First-principles data

Compound; Space group; Method; Result
rubidium hexacyanocobaltate(III); No. 14; DFT (r2SCAN); "unit cell volume 634.9 Å³; number of formula units Z 2"
C10H6O6; No. 15; HSE06+D3(BJ); "unit cell volume (Z = 4) 899.6 Å³; volume per atom 10.22 Å³"
BiNbO6Pb2; No. 146; r2SCAN+rVV10; "unit cell volume (hexagonal axes, Z = 3) 470.7 Å³; volume per atom 15.69 Å³"
HgNTa3; No. 63; MACE-MPA-0 (machine-learned potential); unit cell volume (Z = 4) 311.6 Å³
1T-NbSe2; P-3m1; HSE06+D3(BJ); unit cell volume (Z = 1) 59.84 Å³
niobium metal; -; SCAN; "unit cell volume 36.26 Å³; number of atoms in the cell 2"
La2ScCr; Pmm2; MACE-MPA-0 (machine-learned potential); "unit cell volume 113.6 Å³; number of atoms in the cell 4"
B20 cobalt monosilicide; No. 198; OFR2; "unit cell volume 84.01 Å³; number of formula units Z 4"
B2 potassium bromide; -; DFT (LDA); unit cell volume (2 atoms) 56.20 Å³
KCa4(BO3)3; Ama2; DFT (r2SCAN); "unit cell volume 792.2 Å³; number of formula units Z 4"
Ga5IrSc3; No. 189; DFT (LDA); unit cell volume (9 atoms) 148.8 Å³
MoTaTe4; No. 187; DFT (LDA); "unit cell volume (Z = 1) 149.4 Å³; volume per atom 24.91 Å³"
Li2MgSnTe4; No. 82; hybrid DFT (HSE06); "unit cell volume 526.4 Å³; number of formula units Z 2"
ScNbOSe3; Pnma; r2SCAN+rVV10; "unit cell volume 539.3 Å³; number of atoms in the cell 24"
Sn3HgZn3S7; R3m; hybrid DFT (HSE06); "unit cell volume (hexagonal axes) 1111 Å³; number of atoms in the cell 42"
CrIrCo; P21/m; DFT (r2SCAN); "unit cell volume 71.13 Å³; number of formula units Z 2"
boron arsenate; No. 216; WC; "unit cell volume 381.8 Å³; number of atoms in the cell 24"
scandium oxysulfide; No. 164; MACE-MPA-0+D3(BJ) (machine-learned potential); "unit cell volume 67.05 Å³; number of atoms in the cell 5"
Cu2FeGaO7Rh2; No. 160; r2SCAN+U+rVV10; "unit cell volume (hexagonal axes) 438.8 Å³; number of atoms in the cell 39"
2H-germanium; -; MS-PBEl; unit cell volume (4 atoms) 92.69 Å³
cubic CaRuO3; Pm-3m; DFT (PBE); "unit cell volume (5 atoms) 60.08 Å³; volume per atom 12.02 Å³"
Hf2KO12V3; No. 167; r2SCAN+rVV10; "unit cell volume (hexagonal axes) 1793 Å³; number of formula units Z 6"
β-mercuric sulfide; -; r2SCAN+rVV10; "unit cell volume (Z = 4) 204.9 Å³; volume per atom 25.61 Å³"
ordered Na0.5Li0.5YF4; No. 63; r2SCAN+rVV10; "unit cell volume (48 atoms) 599.0 Å³; volume per atom 12.48 Å³"
δ-yttrium dihydride; -; r2SCAN+D4; "unit cell volume 138.8 Å³; number of formula units Z 4"
K2Li4LaAcAs4; C2/m; PET-OMat-S+D3(BJ) (machine-learned potential); unit cell volume (Z = 2) 567.4 Å³
B4N3P; No. 25; DFT (PBEsol); unit cell volume (8 atoms) 57.50 Å³
Li2Se5Sr2Ti; No. 12; DFT (r2SCAN); unit cell volume (20 atoms) 477.3 Å³
Y2Re2C3; C2/m; DFT (r2SCAN); unit cell volume (Z = 2) 199.6 Å³
Sc2NiAg; Fm-3m; DFT (r2SCAN); unit cell volume (Z = 4) 284.4 Å³
NiRu8; No. 139; DFT (PBEsol); "unit cell volume 235.4 Å³; number of atoms in the cell 18"
Co2Ni3Al5; C2/m; DFT (PBEsol); unit cell volume (20 atoms) 231.1 Å³